Simulation summary

orthorhombic ThSc2Co (Pnma) / r2SCAN+rVV10 / unit cell volume (16 atoms) 356.0 Å³